Simulation summary

Within r²SCAN, tetragonal PaOSe in P4/nmm, No. 129 is found to have a largest local moment of 0.74 μ_B, a μ_0M_s of 0.20 T, an abs(P(E$_F$)) of 80 % and an energy gain of the FM state over the most stable alternative spin configuration of 5 meV per magnetic atom.